Computed values

CoIrP2Sr (I-4m2, no. 119) by r2SCAN => E_above_hull 71 meV per atom, cohesive energy (E_coh) 4.95 eV atom⁻¹, electronic DOS g(E_F) 0.44 per eV per atom, bare linear specific-heat coefficient γ_b 5.20 mJ/(mol K²), crystal density 7.58 g/cm3, E_form (SOC) -0.864 eV atom⁻¹
As2CrHf6 (P-62m, no. 189) by r2SCAN => E_above_hull 89 meV per atom, cohesive energy (E_coh) 5.82 eV atom⁻¹, electronic DOS g(E_F) 0.54 per eV per atom, bare linear specific-heat coefficient γ_b 11.52 mJ/(mol K²), crystal density 12.28 g/cm3, E_form (SOC) -0.553 eV atom⁻¹
Gd3Se2Si (Immm, no. 71) by r2SCAN+rVV10 => E_above_hull 0.0 meV per atom, cohesive energy (E_coh) 5.58 eV atom⁻¹, electronic DOS g(E_F) 0.31 per eV per atom, bare linear specific-heat coefficient γ_b 4.44 mJ/(mol K²), crystal density 7.31 g/cm3
Co2GaV (Fm-3m, no. 225) by r2SCAN => constant-volume heat capacity (Cv, 50 K) 12.8 J/(mol K), constant-volume heat capacity (Cv, 100 K) 48.8 J/(mol K), constant-volume heat capacity (Cv, 200 K) 81.6 J/(mol K), constant-volume heat capacity (Cv, 298 K) 90.8 J/(mol K), constant-volume heat capacity (Cv, 600 K) 97.6 J/(mol K), constant-volume heat capacity (Cv, 1000 K) 98.8 J/(mol K)
Lu4O9Sr3 (R3, no. 146) by r2SCAN => constant-volume heat capacity (Cv, 50 K) 75 J/(mol K), constant-volume heat capacity (Cv, 100 K) 174 J/(mol K), constant-volume heat capacity (Cv, 200 K) 286 J/(mol K), constant-volume heat capacity (Cv, 298 K) 336 J/(mol K), constant-volume heat capacity (Cv, 600 K) 381 J/(mol K), constant-volume heat capacity (Cv, 1000 K) 392 J/(mol K)
BCrF5 (C2/c, no. 15) by r2SCAN+U => constant-volume heat capacity (Cv, 50 K) 38.5 J/(mol K), constant-volume heat capacity (Cv, 100 K) 67.2 J/(mol K), constant-volume heat capacity (Cv, 200 K) 103.6 J/(mol K), constant-volume heat capacity (Cv, 298 K) 126.0 J/(mol K), constant-volume heat capacity (Cv, 600 K) 156.1 J/(mol K), constant-volume heat capacity (Cv, 1000 K) 167.3 J/(mol K)
Au3In4PtSr2 (P-4m2, no. 115) by r2SCAN => E_above_hull 41 meV per atom, cohesive energy (E_coh) 3.56 eV atom⁻¹, electronic DOS g(E_F) 0.46 per eV per atom, bare linear specific-heat coefficient γ_b 10.9 mJ/(mol K²), crystal density 9.56 g/cm3, E_form (SOC) -0.651 eV atom⁻¹
AgO2Sc (P63/mmc, no. 194) by r2SCAN => lattice vibrational entropy at 50 K 10.8 J/(mol K), lattice vibrational entropy at 100 K 29.2 J/(mol K), lattice vibrational entropy at 200 K 64.0 J/(mol K), lattice vibrational entropy at 298 K 93.2 J/(mol K), lattice vibrational entropy at 600 K 155.2 J/(mol K), lattice vibrational entropy at 1000 K 204.0 J/(mol K)
B4Ca2Rh3Ru2 (Fmmm, no. 69) by r2SCAN => E_above_hull 9 meV per atom, cohesive energy (E_coh) 5.84 eV atom⁻¹, electronic DOS g(E_F) 0.48 per eV per atom, bare linear specific-heat coefficient γ_b 12.4 mJ/(mol K²), crystal density 6.97 g/cm3
Ag3Ba6Pd (P21/c, no. 14) by r2SCAN => E_above_hull 46 meV per atom, cohesive energy (E_coh) 2.75 eV atom⁻¹, electronic DOS g(E_F) 0.63 per eV per atom, bare linear specific-heat coefficient γ_b 14.9 mJ/(mol K²), crystal density 4.85 g/cm3
Au2Ba7InPt2 (I4/mmm, no. 139) by r2SCAN => E_above_hull 87 meV per atom, cohesive energy (E_coh) 3.54 eV atom⁻¹, electronic DOS g(E_F) 0.72 per eV per atom, bare linear specific-heat coefficient γ_b 20.3 mJ/(mol K²), crystal density 6.08 g/cm3, E_form (SOC) -0.604 eV atom⁻¹
Ce2CuGe6 (Amm2, no. 38) by r2SCAN => E_above_hull 62 meV per atom, cohesive energy (E_coh) 4.36 eV atom⁻¹, electronic DOS g(E_F) 0.50 per eV per atom, bare linear specific-heat coefficient γ_b 10.53 mJ/(mol K²), crystal density 6.94 g/cm3